First-principles data

| compound | space group | theory | result |
|---|---|---|---|
| La2IrAgZn | P21/m, no. 11 | DFT (r2SCAN) | n(Ag 4d) per atom summed over filled states 9.8; silver 4d band centre (filled states only, Fermi level at zero) -5.16 eV; n(Zn 3d) per atom summed over filled states 10; zinc 3d band centre (filled states only, Fermi level at zero) -7.36 eV |
| Cs2NpBr2Cl4 | I4/mmm, no. 139 | r2SCAN+U | n(Cs 5p) per atom summed over filled states 6.0; DOS-weighted average of E − E_VBM over occupied Cs 5p states -6.48 eV; n(Np 6d) per atom summed over filled states 2.2; n(Np 5f) per atom summed over filled states 3.8; DOS-weighted average of E − E_VBM over occupied Np 5f states -0.68 eV; n(Br 4p) per atom summed over filled states 5.4 |